Simulation summary

- InSb3S6 in P2_1/m, monoclinic: r2SCAN+rVV10 shifted to the HSE06 gap long-wavelength limit of the optical refractive index n_∞ 2.86, electronic dielectric constant 8.20, real part of the complex refractive index at 589 nm 3.32, optical birefringence (λ → ∞) 0.306, refractive-index anisotropy at 589 nm 0.600, absorption threshold for vertical transitions at α = 1 μm⁻¹ 2.03 eV
- C14H18BrClN2 in P-1, triclinic: r2SCAN+rVV10 shifted to the HSE06 gap long-wavelength limit of the optical refractive index n_∞ 1.72, electronic dielectric constant 2.94, real part of the complex refractive index at 589 nm 1.74, optical birefringence (λ → ∞) 0.174, refractive-index anisotropy at 589 nm 0.191, Abbe number 35